Calculated properties

At the r2SCAN level, Co$_{2}$GaB (Cmcm) shows a net magnetic moment of 0.49 μB/atom.
According to r2SCAN, ordered CsGe$_{0.5}$Si$_{0.5}$ (C2/c) has a net magnetic moment of 0.00 μB/atom.
According to r2SCAN, Ta$_{2}$Mn$_{3}$Sn (P6$_{3}$/mmc) has a net magnetic moment of 0.00 μB/atom.
At the r2SCAN+U level, Ba$_{3}$YCr$_{4}$(PO$_{4}$)$_{8}$ (C2) (remark: the magnetic order is undecided) shows a net magnetic moment of 0.19 μB/atom.
According to HSE06+D3, BePo (F$\bar{4}$3m) has a net magnetic moment of 0.00 μB/atom.
According to r2SCAN, Ti$_{2}$TaMo (F$\bar{4}$3m) has a net magnetic moment of 0.55 μB/atom.
At the rev-vdW-DF2 level, Mg2ZrN2 (P-3m1) shows a net magnetic moment of 0.00 μB/atom.
At the mBEEF level, Fe$_{2}$PtCoNi$_{4}$ (P4/mmm) shows a net magnetic moment of 1.40 μB/atom.
According to r2SCAN+U+rVV10, Cu$_{2}$AsF$_{6}$ (C2/c) has a net magnetic moment of 0.11 μB/atom.
According to r2SCAN+rVV10, SrCe4S8 (C2/m) has a net magnetic moment of 0.00 μB/atom.
According to r2SCAN+U+rVV10, Y$_{2}$Ni$_{2}$O$_{7}$ (Fd$\bar{3}$m) has a net magnetic moment of 0.00 μB/atom.
At the r2SCAN level, a (1 1 0)-oriented surface of Co$_{4}$PtNi$_{8}$ (C2/m) (9.6 Å thick) shows a net magnetic moment of 1.10 μB/atom.
According to r2SCANh, high-temperature Na$_{2}$Ti$_{3}$Cl$_{8}$ has a net magnetic moment of 0.15 μB/atom.
At the r2SCAN level, K$_{2}$AuAl$_{3}$Te$_{6}$ (Ibam) shows a net magnetic moment of 0.00 μB/atom.
According to HSEsol, K2NaSbCl6 (P21/c, No. 14) has a net magnetic moment of 0.00 μB/atom.
According to PBEsol, Ni$_{2}$AlP (P2$_{1}$/c) has a net magnetic moment of 0.00 μB/atom.